Simulation summary

With a learned potential, we obtain for amorphous Si53La29Al18 oxide a specific mass of 3.652 g/cm^3, a number density n of 68.890 atoms/nm³ and a mean coordination of the cations of 4.924.